orthorhombic TaTiW2 (Pmmm) / DFT (PBEsol) / unit-cell volume (4 atoms) 64.27 Å³ / volume per atom 16.07 Å³
Ta5W (P-3m1) / SevenNet-0 (machine-learned potential) / unit-cell volume (6 atoms) 107.0 Å³
rhombohedral TiSn3S8 (R-3m) / MACE-MPA-0 (machine-learned potential) / unit-cell volume (hexagonal axes, 36 atoms) 825.2 Å³ / volume per atom 22.92 Å³
LiCo3Fe3Si2Ge2 (R3m) / DFT (PBE) / unit-cell volume (hexagonal axes, 33 atoms) 399.4 Å³ / volume per atom 12.10 Å³
monoclinic InAl2Ga2P3As2 (Cm) / DFT (PBEsol) / unit-cell volume 444.5 Å³ / number of formula units Z 2 / volume per atom 22.22 Å³
monoclinic Zn4Se2STe (Cm) / N12 / unit-cell volume 368.4 Å³ / number of formula units Z 2
monoclinic Cs4Cr3Br2Cl10 (Cm) / r2SCAN+U / unit-cell volume (Z = 2) 1108 Å³
hexagonal Ta2NbN3 (P-6) / MACE-MPA-0 (machine-learned potential) / unit-cell volume 68.11 Å³ / number of formula units Z 1
tetragonal Hf2RuSb2 (P-4m2) / r2SCAN meta-GGA / unit-cell volume 114.1 Å³ / number of atoms in the cell 5
cubic Ni4InBi (F-43m) / WC / unit-cell volume 344.1 Å³ / number of atoms in the cell 24
rhombohedral PbSnZn2S4 (R3m) / DFT (PBEsol) / unit-cell volume (hexagonal axes) 477.9 Å³ / number of atoms in the cell 24
tetragonal niobium monophosphide (NbP) (I4_1md) / PET-OMat-S+D3(BJ) (machine-learned potential) / unit-cell volume (8 atoms) 124.9 Å³
orthorhombic Co5Ge (Cmmm) / MACE-MPA-0 (machine-learned potential) / unit-cell volume (12 atoms) 135.3 Å³
tetragonal ScPd5As (P4/mmm) / SevenNet-l3i5 (machine-learned potential) / unit-cell volume (7 atoms) 115.7 Å³ / volume per atom 16.53 Å³
rhombohedral ScInTe2 (R-3m) / r2SCAN+rVV10 / unit-cell volume (hexagonal axes) 361.3 Å³ / number of atoms in the cell 12
tetragonal MgSc3Ni2 (P4/mmm) / PET-OMat-S (machine-learned potential) / unit-cell volume 111.0 Å³ / number of formula units Z 1 / volume per atom 18.50 Å³
orthorhombic nickel monosilicide (NiSi) (Pmmn) / DFT (PBEsol) / unit-cell volume (Z = 2) 45.26 Å³ / volume per atom 11.31 Å³
α-alane (aluminum trihydride) / DFT (PBE) / unit-cell volume (hexagonal axes) 207.0 Å³ / number of formula units Z 6
NiAs-type nickel bismuthide / DFT (PBEsol) / unit-cell volume (Z = 2) 75.44 Å³
Sc5Ru (P-1) / BEEF-vdW / unit-cell volume 132.0 Å³ / number of atoms in the cell 6
cubic K2ScBO4 (F-43m) / MS2 / unit-cell volume 488.9 Å³ / number of formula units Z 4
cubic K2NaAs (F-43m) / r2SCAN meta-GGA / unit-cell volume (Z = 4) 457.6 Å³ / volume per atom 28.60 Å³
Ag8Al7IrO16 (P-3m1) / r2SCAN meta-GGA / unit-cell volume 360.6 Å³ / number of atoms in the cell 32
rhombohedral Be6ZnS2Se5 (R3m) / PBE0 / unit-cell volume (hexagonal axes, Z = 3) 716.3 Å³